Pt7Ni2 [#162], +0.8% biaxial strain in the (11-20) plane by DFT (r2SCAN) => strain along the (11-20) plane normal -0.760 %